Simulation summary

Q: What does r²SCAN's bands fitted to HSE06's (with spin-orbit coupling) give for beta-gallium(II) sulfide [P63/mmc] (temperature: 600, bands: hse06, doping: 19)?
A: The HSE06+SOC band gap of the bands used (negative for band overlap) is 2.29 eV.